crystal; symmetry; method; result
Ba₂Sc₂Te₅; Immm; PET-MAD, harmonic, at constant volume, on a structure that the potential relaxed and DFT didn't; harmonic heat capacity at 298 K by a learned potential 218.7 J/(mol K)
Hf₄CoN₂; Cmcm; r²SCAN; "energy above hull (E_hull) 0.0 meV per atom; cohesive energy 6.95 eV/atom; DOS(E_F) 0.37 per eV per atom; bare Sommerfeld coefficient 6.16 mJ/(mol K²); theoretical density 13.2 g/cm³; E_form (SOC) -1.271 eV/atom"